| Compound | Space group | Case | Method | Remark | Specific surface energy [J/m2] |
|---|---|---|---|---|---|
| ZrScN₂(110) surface | P4/mmm | film 11.3 angstroms in thickness | LDA | doubtful: it includes the strain energy of another functional's geometry | 1.77 |
| CdNaAs(010) surface | Pbca | - | r²SCAN | - | 0.51 |
| SnNi₂Zr₂(100) surface | P4₂/mnm | film 3.5 angstroms in thickness | PBEsol | - | 2.07 |
| In₃Sc₂YTe₆(131) surface | C2/m | top layer 2 Te, then YSc₂In₃Te₂ | r2SCAN+rVV10 | - | 0.41 |
| Zn₂Ge₃O₈(111) surface | C2/m | top layer O, then GeO | r²SCAN | - | 0.99 |
| Pt₄Si(113) surface | P4/nmm | - | r²SCAN | - | 1.64 |
| PdK₂PoSe(010) surface | Imm2 | - | r2SCAN+rVV10 | - | 0.40 |
| SnK₃Te₃(010) surface | C2/m | - | r²SCAN | - | 0.17 |
| BaSrGa3 | Cmcm | (010) surface, ending in Ba over Ga | r²SCAN | - | 0.24 |
| Ta₄Hg₃O₁₂(0001) surface | R3m | - | r²SCAN | may be polar | 0.82 |
| AgCuPd₄Ni₂(104) surface | P4/mmm | - | r²SCAN | - | 1.43 |
| Mg3IrCu2 | P-3m1 | (10-10) surface, 3.8 Å film | HSE06 | doubtful: it includes the strain energy of another functional's geometry | 1.15 |
| WP | I41md | (103) surface | r²SCAN | - | 1.83 |
| CsYZnTe3 | Cmcm | (010) surface | r²SCAN | - | 0.22 |
| Y2ON | R-3m | (10-14) surface | r²SCAN | - | 1.19 |
| GdCoSi3 | I4mm | (100) surface, ending in GdCoSi3 over GdCoSi3 | r²SCAN | - | 1.36 |
| Sc2N | Fd-3m | (311) surface | r²SCAN | - | 1.70 |
| Co₂Mn₂Si(011̄8) surface | R3̄m | - | r²SCAN | - | 2.22 |
| RhLaGe(110) surface | I4₁md | film 7.6 angstroms in thickness | HSE06 | doubtful: it includes the strain energy of another functional's geometry | 1.14 |
| ZnMgLa(101̄0) surface | P6̄2m | top layer La, then Zn | r²SCAN | - | 1.06 |
| TiAlKO₄(112̄0) surface | P31c | - | r²SCAN | - | 1.15 |
| RhRuMn₆(101) surface | P4/mmm | - | r²SCAN | - | 2.11 |
| AgSr₂(110) surface | C2/m | film 12.0 angstroms in thickness | PET-OMAD-S (machine-learned potential) | - | 0.47 |
| Y2Co15Ga2 | R-3m | (10-11) surface | r²SCAN | - | 2.05 |